DFT results

DFT-r2SCAN gives Cs3Rb2CuSb2 (R-3m) an elastic stiffness constant C44 of 4.38 GPa, a polycrystalline Poisson's ratio ν (Hill average) of 0.301, a polycrystalline P-wave velocity of 2.378 km s⁻¹, a polycrystalline transverse sound velocity of 1.268 km s⁻¹ and a Debye temperature from elastic constants of 121.0 K.